DFT results

r²SCAN gives Mn₁₂Tm₂P₇ (#174) a max. spin moment in a sphere (excl. 4f moments) of 3.70 Bohr magnetons.